DFT results

| compound | symmetry | system | method | remark | result | expt. |
|---|---|---|---|---|---|---|
| K₂FrH₃ | P3̄m1, No. 164 | (112̄0) facet, 8.3 Å film | mTASK | doubtful | computed minimum vertical band gap 3.795 eV | - |
| cadmium silicon phosphide chalcopyrite | - | at 2 GPa | evGW0@r2SCAN | - | computed minimum vertical band gap 1.886 eV | CdSiP2 (chalcopyrite, I-42d) at ambient pressure: smallest direct gap = 2.75 eV (300 K, A, B, C transitions unresolved, electroreflectance) |
| potassium calcium bromide | Cmcm, No. 63 | -2.25% biaxial strain in the (001) plane | rSCAN | - | computed minimum vertical band gap 5.110 eV | - |
| defect chalcopyrite ZnGa2Te4 | I-4 | - | HSE06 hybrid DFT | - | computed minimum vertical band gap 1.921 eV | band gap = 1.35 eV (defect chalcopyrite, 298 K, structure assignment uncertain) |
| SC16 gallium(III) arsenide | - | - | r2SCAN50 | - | computed minimum vertical band gap 2.052 eV | GaAs (sphalerite, F-43m): band gap = 1.42 eV (298 K) |
| Sr4SbTe2Cl | I4/mmm | (100) surface, 16.3 Å film | mBEEF | - | computed minimum vertical band gap 1.636 eV | - |
| CdMgZn3O5 | P1 | - | HSE06 hybrid DFT | - | computed minimum vertical band gap 2.436 eV | - |
| MgZn2S2Se | Imm2 | (010) surface, 11.8 Å film | HSE06 hybrid DFT | - | computed minimum vertical band gap 3.257 eV | - |
| Cd₃Be₂SSe₄ | I4̄m2, No. 119 | -1.5% biaxial strain in the (001) plane | DFT (PBEsol) | - | computed minimum vertical band gap 0.898 eV | - |
| MgCdZn4Te6 | P3m1 | - | r2SCAN meta-GGA | - | computed minimum vertical band gap 1.466 eV | - |
| Sb₂Se₂Te | R3m, No. 160 | -1.2% uniaxial strain along [1-100] | rVV10 | - | computed minimum vertical band gap 0.288 eV | - |
| GaNaGeO₄ | I4̄, No. 82 | - | DD-RSH-CAM | - | computed minimum vertical band gap 7.873 eV | - |
| CuAu₂FrTe₂ | C2/m, No. 12 | - | HISS | - | computed minimum vertical band gap 1.876 eV | - |
| LT-PtTiGe | - | +2.4% shear strain between [001] and [110] | HSE06 hybrid DFT | - | computed minimum vertical band gap 2.511 eV; hole effective mass (harmonic mean over directions) 0.599 m_0; total energy per atom referenced to zero strain 2.957 meV atom⁻¹; shearing stress (τ) 2.269 GPa | - |
| Ge₃S₂BrCl | Cm, No. 8 | - | DD-RSH-CAM+SOC | - | computed minimum vertical band gap 1.149 eV | - |
| Sn₃Se₄ | Pbam, No. 55 | - | HISS | doubtful: it relaxed to a cell whose proportions differ from the given one's by over 8% | computed minimum vertical band gap 0.587 eV; Hill-averaged shear modulus G_H 14.57 GPa; polycrystalline Young's modulus (Hill) 35.83 GPa; ν (Hill average) 0.230; aggregate compressional wave velocity V_P 2.785 km s⁻¹; polycrystalline transverse sound velocity 1.649 km s⁻¹ | - |